## LaOF(001)/HfN(100) interface
r2SCAN+rVV10 results
remark: this method missed its lab check
film-normal component of the film material's bulk static dielectric tensor: 10.7
bulk ε∞ of the film material along the surface normal: 3.15

## P3221 SiO2(10-10) on Fm-3m Pt(111)
r2SCAN+rVV10 results
remark: this method missed its lab check
film-normal component of the film material's bulk static dielectric tensor: 4.51
bulk ε∞ of the film material along the surface normal: 2.43

## MgAl2O4(100)/Ir(100) interface
r2SCAN+rVV10 results
remark: this method missed its lab check
film-normal component of the film material's bulk static dielectric tensor: 7.88
bulk ε∞ of the film material along the surface normal: 2.94